intermetallic In14GaBi (P4/mmm)
functional: r2SCAN meta-GGA
spectral width of the hyperbolic regime: 0.00 eV
average interband contribution to Im(ε) in the 800–2500 nm range: 66

intermetallic CaZnIn3 (I4mm)
functional: r2SCAN meta-GGA
spectral width of the hyperbolic regime: 0.34 eV
average interband contribution to Im(ε) in the 800–2500 nm range: 24

intermetallic Li2PdAuCd4 (P4/mmm)
functional: r2SCAN meta-GGA
spectral width of the hyperbolic regime: 0.00 eV
average interband contribution to Im(ε) in the 800–2500 nm range: 20

BaAu2GaGe (barium gold gallium germanide) (P4/nmm)
functional: r2SCAN meta-GGA
spectral width of the hyperbolic regime: 0.00 eV
average interband contribution to Im(ε) in the 800–2500 nm range: 26

intermetallic Fe8Ni (I4/mmm)
functional: r2SCAN meta-GGA
spectral width of the hyperbolic regime: 0.00 eV
average interband contribution to Im(ε) in the 800–2500 nm range: 27

intermetallic ThCd2 (P6/mmm)
functional: r2SCAN meta-GGA
spectral width of the hyperbolic regime: 0.00 eV
average interband contribution to Im(ε) in the 800–2500 nm range: 37

LaAu2Zn (Cmcm)
functional: r2SCAN meta-GGA
spectral width of the hyperbolic regime: 0.00 eV
average interband contribution to Im(ε) in the 800–2500 nm range: 45

intermetallic Ba2PtAg (Amm2)
functional: r2SCAN meta-GGA
spectral width of the hyperbolic regime: 0.00 eV
average interband contribution to Im(ε) in the 800–2500 nm range: 9.7

intermetallic La3Pd4Zn7 (C2/m)
functional: r2SCAN meta-GGA
spectral width of the hyperbolic regime: 0.00 eV
average interband contribution to Im(ε) in the 800–2500 nm range: 47

intermetallic La2Mg16Al (R3m)
functional: r2SCAN meta-GGA
spectral width of the hyperbolic regime: 0.00 eV
average interband contribution to Im(ε) in the 800–2500 nm range: 63

La3MgPt (C2/m)
functional: r2SCAN meta-GGA
spectral width of the hyperbolic regime: 0.00 eV
average interband contribution to Im(ε) in the 800–2500 nm range: 44

Mn3Ni7Ge2 (manganese nickel germanide) (I4/mmm)
functional: r2SCAN meta-GGA
spectral width of the hyperbolic regime: 0.00 eV
average interband contribution to Im(ε) in the 800–2500 nm range: 41